DFT results

monoclinic In2AlF6 in C2/m by DFT-r2SCAN => unit cell volume (Z = 2) 248.4 Å³
B2 RuGa in Pm-3m by r2SCAN+rVV10 => unit cell volume 26.72 Å³, number of atoms in the cell 2
rhombohedral Rb2TaNbO6 in R3m by DFT-r2SCAN => unit cell volume (hexagonal axes) 404.4 Å³, number of formula units Z 3
triclinic AgTcCl6 in P-1 by DFT-r2SCAN => unit cell volume 186.6 Å³, number of formula units Z 1, volume per atom 23.32 Å³
monoclinic BaSr7Si4Se6 in P2_1/m by DFT-r2SCAN => unit cell volume 1096 Å³, number of formula units Z 2
cubic HfIr3 in Pm-3m by r2SCAN+rVV10 => unit cell volume (Z = 1) 60.93 Å³
BaZn2AlGe in C2 by DFT-r2SCAN => unit cell volume (10 atoms) 218.3 Å³, volume per atom 21.83 Å³
hexagonal Zr3O in P6_322 by DFT-PBEsol => unit cell volume 139.3 Å³, number of formula units Z 2
trigonal Nb4Mn6ZnGa in P-3m1 by DFT-PBEsol => unit cell volume (Z = 1) 158.0 Å³
half-Heusler TaFeSb by MS1 => unit cell volume 204.0 Å³, number of atoms in the cell 12
SnSi2 in P6/mmm by GFN1-xTB (tight binding) (remark: doubtful: it relaxed to a cell whose proportions differ from the given one's by over 8%) => unit cell volume (Z = 1) 51.32 Å³
rhombohedral LuSF in R-3m by DFT-PBE => unit cell volume (hexagonal axes, Z = 6) 337.9 Å³
tetragonal Ti8Fe3Ag in P4/mmm by PET-OMat-S (machine-learned potential) => unit cell volume (Z = 1) 179.6 Å³, volume per atom 14.97 Å³
orthorhombic MgV2Ni3Sb3 in Imm2 by DFT-r2SCAN => unit cell volume 311.9 Å³, number of atoms in the cell 18
trigonal K2Ag3Pb2O6 in P-31m by DFT-r2SCAN => unit cell volume (Z = 1) 219.7 Å³
PtTe2 in P-3m1 by vdW-DF2 (remark: doubtful: it relaxed to a cell whose proportions differ from the given one's by over 8%) => unit cell volume 92.91 Å³, number of atoms in the cell 3